Au$_2$Ag$_6$P (Immm, No. 71)
functional: PET-OMAD-S (machine-learned potential)
cell volume (Z = 2): 297.4 Å³